Mo3N [P6322]
functional: DFT (r2SCAN)
cell volume (8 atoms): 105.0 Å³

MgBeC [P4/nmm]
functional: r²SCAN+rVV10
cell volume: 54.18 Å³
number of formula units Z: 2